First-principles data

Formula  Method  Remark  Result  lab value
In0.6875Al0.3125Sb/In0.8125Al0.1875Sb on In0.8125Al0.1875Sb(001)  HSE06 + SOC  -  conduction-band offset (In0.8125Al0.1875Sb minus In0.6875Al0.3125Sb) -0.120 eV; valence-band offset (In0.6875Al0.3125Sb minus In0.8125Al0.1875Sb) -0.018 eV; calculated bandgap of In0.6875Al0.3125Sb 0.561 eV; calculated bandgap of In0.8125Al0.1875Sb 0.423 eV  -
Al0.0625Ga0.9375As0.5625Sb0.4375/In0.5Al0.125Ga0.375As, coherently strained to (001)-oriented InP  HSE06 + SOC  -  conduction-band offset (In0.5Al0.125Ga0.375As minus Al0.0625Ga0.9375As0.5625Sb0.4375) -0.342 eV; valence-band offset (Al0.0625Ga0.9375As0.5625Sb0.4375 minus In0.5Al0.125Ga0.375As) 0.402 eV; calculated bandgap of Al0.0625Ga0.9375As0.5625Sb0.4375 0.764 eV; calculated bandgap of In0.5Al0.125Ga0.375As 0.825 eV  -
In0.3125Ga0.6875As0.75Sb0.25/GaAsSb (Sb fraction 0.9375), coherently strained to (001)-oriented InP  HSE06 + SOC  -  conduction-band offset (GaAs0.0625Sb0.9375 minus In0.3125Ga0.6875As0.75Sb0.25) 0.701 eV; valence-band offset (In0.3125Ga0.6875As0.75Sb0.25 minus GaAs0.0625Sb0.9375) -0.507 eV; calculated bandgap of In0.3125Ga0.6875As0.75Sb0.25 0.495 eV; calculated bandgap of GaAs0.0625Sb0.9375 0.688 eV  -
SiGe (Ge fraction 0.875)/zinc selenide, coherently strained to (110)-oriented Ge  HSE06 + SOC  this method failed a lab check: barrier for electrons  conduction-band offset (ZnSe minus Si0.125Ge0.875) 0.062 eV  -
K0.5Na0.5Ta0.75Nb0.25O3/silver tantalate, coherently strained to (001)-oriented SrTiO3  a dielectric-dependent hybrid + SOC  this method failed a lab check: barrier for electrons  conduction-band offset (AgTaO3 minus K0.5Na0.5Ta0.75Nb0.25O3) 0.310 eV  -
Si0.5Ge0.5/Si on Si0.5Ge0.5(001)  HSE06 + SOC  -  conduction-band offset (Si minus Si0.5Ge0.5) -0.440 eV; valence-band offset (Si0.5Ge0.5 minus Si) 0.264 eV; calculated bandgap of Si0.5Ge0.5 0.968 eV; calculated bandgap of Si 0.793 eV  the interface of Si with Si0.5Ge0.5: conduction band offset = 165 meV (Si0.5Ge0.5's edge is the higher, film, strained superlattice, on Si0.75Ge0.25 buffer, thermally activated vertical transport), valence band offset = 0.24 eV (Si0.5Ge0.5's edge is the higher, film, strained, on Si0.75Ge0.25 buffer, error 60 meV, in situ x-ray photoemission)
Zn0.4375Cd0.5625S0.25Te0.75/cadmium selenide, coherently strained to (001)-oriented GaSb  HSE06 + SOC  -  conduction-band offset (CdSe minus Zn0.4375Cd0.5625S0.25Te0.75) -0.578 eV; valence-band offset (Zn0.4375Cd0.5625S0.25Te0.75 minus CdSe) 0.632 eV; calculated bandgap of Zn0.4375Cd0.5625S0.25Te0.75 1.334 eV; calculated bandgap of CdSe 1.388 eV  -
In0.1875Al0.625Ga0.1875Sb/GaSb on GaSb(001)  HSE06 + SOC  -  conduction-band offset (GaSb minus In0.1875Al0.625Ga0.1875Sb) -0.425 eV; valence-band offset (In0.1875Al0.625Ga0.1875Sb minus GaSb) -0.210 eV; calculated bandgap of In0.1875Al0.625Ga0.1875Sb 1.224 eV; calculated bandgap of GaSb 0.589 eV  -